First-principles data

tetragonal MgMn3Te4 (No. 115) / PBEsol / volume of the unit cell 240.3 Å³ / number of atoms in the cell 8 / volume per atom 30.04 Å³
Sr2Rh5Cu12 (R-3m) / r2SCAN / volume of the unit cell (hexagonal axes) 844.7 Å³ / number of formula units Z 3
rhombohedral TlAl7 (No. 166) / PET-OMAD-S (machine-learned potential) / volume of the unit cell (hexagonal axes, 24 atoms) 436.0 Å³
LaMnSe3 (P21/c) / r2SCAN+rVV10 / volume of the unit cell 530.2 Å³ / number of formula units Z 4 / volume per atom 26.51 Å³
monoclinic Be2CdSe3 (No. 9) / MACE-MPA-0 (machine-learned potential) / volume of the unit cell (Z = 4) 504.6 Å³
tetragonal CoPtCu (No. 129) / EAM (force field) / volume of the unit cell (Z = 2) 73.35 Å³ / volume per atom 12.23 Å³
orthorhombic YGaGeO5 (No. 55) / r2SCAN / volume of the unit cell 350.4 Å³ / number of formula units Z 4
Nb2Mo5W (I4/mmm) / PBEsol / volume of the unit cell 253.6 Å³ / number of atoms in the cell 16 / volume per atom 15.85 Å³
tetragonal TiIr2Al5 (No. 139) / PBEsol / volume of the unit cell 237.0 Å³ / number of formula units Z 2 / volume per atom 14.81 Å³
tetragonal ordered BeTe0.5Se0.5 (No. 115) / GFN1-xTB (tight binding) / volume of the unit cell 77.23 Å³ / number of atoms in the cell 4
trigonal Cd2HgSeTe2 (No. 156) / PET-MAD-S 1.6 (machine-learned potential) / volume of the unit cell 199.1 Å³ / number of atoms in the cell 6 / volume per atom 33.18 Å³
trigonal ordered Sc0.5Al0.5N (No. 156) / PBE / volume of the unit cell (4 atoms) 50.33 Å³